{"compound": "Ag3Cd3In", "space_group": "Ama2", "method": "PBEsol", "unit cell volume (28 atoms) [Å³]": 528.9, "volume per atom [Å³]": 18.89}
{"compound": "Cs3TaS4", "space_group": "I-42m", "method": "PBEsol", "conventional cell volume (16 atoms) [Å³]": 700.6}
{"compound": "ZrHfO4", "space_group": "P-4m2", "method": "MACE-MPA-0 (machine-learned potential)", "unit cell volume [Å³]": 69.21, "number of atoms in the cell": 6, "volume per atom [Å³]": 11.53}
{"compound": "wurtzite ZnO", "space_group": "P63mc", "method": "LDA", "unit cell volume [Å³]": 45.45, "number of atoms in the cell": 4}
{"compound": "MoCuPt", "space_group": "I4mm", "method": "PBEsol", "volume of the unit cell [Å³]": 82.94, "number of atoms in the cell": 6}
{"compound": "NbVF6", "space_group": "Fm-3m", "method": "LDA+U", "remark": "not the ground state", "cell volume V (Z = 4) [Å³]": 501.3}
{"compound": "LaMnSi3", "space_group": "Fmm2", "method": "HSE06", "volume of the unit cell (20 atoms) [Å³]": 346.1, "volume per atom [Å³]": 17.31}
{"compound": "Li4BaS3", "space_group": "I-42m", "method": "r2SCAN", "unit-cell volume [Å³]": 341.6, "number of atoms in the cell": 16, "volume per atom [Å³]": 21.35}
{"compound": "CaAu2Ga3", "space_group": "P6/mmm", "method": "HSE12+SOC", "cell volume V (6 atoms) [Å³]": 114.6, "volume per atom [Å³]": 19.09}
{"compound": "K3In3Si20", "space_group": "Pm-3n", "method": "r2SCAN", "unit cell volume (Z = 2) [Å³]": 1180, "volume per atom [Å³]": 22.69}
{"compound": "RbAu2PSe4", "space_group": "I222", "method": "HSE06", "volume of the unit cell (16 atoms) [Å³]": 494.7, "volume per atom [Å³]": 30.92}
{"compound": "NaFe2Mo2O8(OH)·H2O", "space_group": "Cm", "method": "r2SCAN", "volume of the unit cell (Z = 2) [Å³]": 411.8, "volume per atom [Å³]": 11.44}
{"compound": "HgGa2Se4", "space_group": "P-42m", "method": "mBEEF", "conventional cell volume (Z = 1) [Å³]": 185.4}
{"compound": "SnBi5", "space_group": "P-62m", "method": "PBE", "cell volume [Å³]": 191.4, "number of atoms in the cell": 6}
{"compound": "zinc-blende AlP", "space_group": "F-43m", "method": "r2SCAN", "unit cell volume [Å³]": 164.2, "number of formula units Z": 4, "volume per atom [Å³]": 20.52}
{"compound": "Sn2CSi", "space_group": "P-4m2", "method": "PET-MAD-S 1.6 (machine-learned potential)", "unit cell volume [Å³]": 84.72, "number of atoms in the cell": 4}